[optPBE-vdW] CaAgSCl (R3m) (remark: without LO-TO splitting): highest-frequency Γ mode without LO–TO splitting = 239 1/cm
[r2SCAN] monoclinic HgCdO2 (No. 12) (remark: without LO-TO splitting): highest-frequency Γ mode without LO–TO splitting = 644 1/cm